First-principles data

Q: What does RPBE give for TiTaO4 (Cmmm)?
A: The unit-cell volume is 139.9 Å³, the number of formula units Z is 2 and the volume per atom is 11.65 Å³.

Q: What does MACE-MPA-0 (machine-learned potential) give for Hg$_{6}$SeTe$_{5}$ (P3m1)?
A: The unit-cell volume (Z = 1) is 432.7 Å³ and the volume per atom is 36.06 Å³.

Task: estimate the r2SCAN meta-GGA result for Ga4Ti3O12 (C2/m).
Answer: unit-cell volume (Z = 2) 413.8 Å³

Q: What does r2SCAN meta-GGA give for Li$_{3}$Cu$_{3}$P$_{2}$S$_{8}$ (P1)?
A: The unit-cell volume is 291.2 Å³, the number of atoms in the cell is 16 and the volume per atom is 18.20 Å³.

Q: What does PET-OMat-S (machine-learned potential) give for Ti$_{2}$Mo$_{2}$Ru (I4/mmm)?
A: The unit-cell volume is 153.4 Å³, the number of formula units Z is 2 and the volume per atom is 15.34 Å³.

Q: What does DFT (PBEsol) give for CuSnO$_{3}$ (R-3)?
A: The unit-cell volume (hexagonal axes) is 337.9 Å³, the number of formula units Z is 6 and the volume per atom is 11.26 Å³.

Task: estimate the r2SCAN meta-GGA result for FeSi2 (Fm-3m).
Answer: unit-cell volume (Z = 4) 152.6 Å³ and volume per atom 12.72 Å³

Task: estimate the r²SCAN+rVV10 result for LaHBr2 (P63/mmc).
Answer: unit-cell volume (8 atoms) 202.8 Å³

Task: estimate the r2SCAN meta-GGA result for Li$_{2}$Fe$_{3}$Si$_{3}$ (P4/nmm).
Answer: unit-cell volume 220.8 Å³, number of atoms in the cell 16 and volume per atom 13.80 Å³

Q: What does MACE-MPA-0 (machine-learned potential) give for Ga5N2PAs2 (R3m)?
A: The unit-cell volume (hexagonal axes, 30 atoms) is 544.4 Å³.

Task: estimate the r2SCAN meta-GGA result for La2Ni2In (P4/mbm).
Answer: unit-cell volume (10 atoms) 225.0 Å³

Task: estimate the PET-OMat-S (machine-learned potential) result for TiB (P4/mmm).
Answer: unit-cell volume 21.36 Å³ and number of formula units Z 1

Task: estimate the r2SCAN meta-GGA result for PdZr$_{3}$S$_{6}$ (R-3).
Answer: unit-cell volume (hexagonal axes, Z = 3) 627.3 Å³

Q: What does r2SCAN meta-GGA give for Pd$_{5}$PtSnSi$_{2}$ (Pm)?
A: The unit-cell volume (Z = 1) is 136.5 Å³.

Task: estimate the r2SCAN meta-GGA result for TaMo6 (R-3m).
Answer: unit-cell volume (hexagonal axes) 335.4 Å³ and number of atoms in the cell 21

Task: estimate the r²SCAN+rVV10 result for Nb5S8 (P312).
Answer: unit-cell volume (39 atoms) 721.1 Å³ and volume per atom 18.49 Å³

Q: What does DFT-LDA give for MoNi (P4/mmm)?
A: The unit-cell volume is 24.98 Å³ and the number of formula units Z is 1.

Q: What does r2SCAN meta-GGA give for Zr$_{2}$Cu$_{5}$Zn$_{12}$ (R-3m)?
A: The unit-cell volume (hexagonal axes, 57 atoms) is 801.4 Å³.

Q: What does r2SCAN meta-GGA give for RuRhGa$_{2}$ (Fm-3m)?
A: The unit-cell volume (16 atoms) is 215.0 Å³ and the volume per atom is 13.44 Å³.

Q: What does rev-vdW-DF2 give for SnReSe$_{4}$ (P3m1)?
A: The unit-cell volume is 141.3 Å³ and the number of atoms in the cell is 6.

Task: estimate the r2SCAN meta-GGA result for YRuO$_{4}$ (P2/c).
Answer: unit-cell volume 144.4 Å³ and number of atoms in the cell 12

Task: estimate the r2SCAN meta-GGA result for KTlTiF6 (P3m1).
Answer: unit-cell volume (Z = 1) 138.4 Å³

Task: estimate the rVV10 result for Pb$_{2}$Sc$_{2}$S$_{3}$Po$_{2}$ (P-3m1).
Answer: unit-cell volume 248.4 Å³ and number of formula units Z 1

Q: What does DFT (PBE) give for Mn$_{3}$OsSi$_{3}$ (Pnma)?
A: The unit-cell volume (28 atoms) is 380.2 Å³.

Task: estimate the PET-OMat-S (machine-learned potential) result for BaCu3Ga4 (P4/mmm).
Answer: unit-cell volume (Z = 1) 154.7 Å³ and volume per atom 19.34 Å³

Task: estimate the DFT-LDA result for Cr$_{3}$TlB$_{4}$ (Pmmm).
Answer: unit-cell volume (8 atoms) 75.56 Å³

Task: estimate the r2SCAN meta-GGA result for Ag$_{2}$TiO$_{3}$ (C2/c).
Answer: unit-cell volume (Z = 8) 638.4 Å³

Task: estimate the MS0 result for ordered Sn$_{0.5}$Ge$_{0.5}$ (R-3m).
Answer: unit-cell volume (hexagonal axes) 347.3 Å³, number of atoms in the cell 12 and volume per atom 28.94 Å³

Q: What does r2SCAN meta-GGA give for ordered OsSi$_{0.75}$Ge$_{0.25}$ (R3)?
A: The unit-cell volume (hexagonal axes) is 331.0 Å³, the number of atoms in the cell is 24 and the volume per atom is 13.79 Å³.

Q: What does DFT (PBEsol) give for TaGeSi (I4mm)?
A: The unit-cell volume is 90.78 Å³ and the number of atoms in the cell is 6.

Q: What does HSE06+D3 give for In$_{2}$Al$_{2}$STe$_{3}$ (P3m1)?
A: The unit-cell volume is 252.9 Å³ and the number of formula units Z is 1.

Q: What does PBE+D3(BJ) give for HfZr$_{2}$S$_{5}$Se (P3m1)?
A: The unit-cell volume (9 atoms) is 198.8 Å³.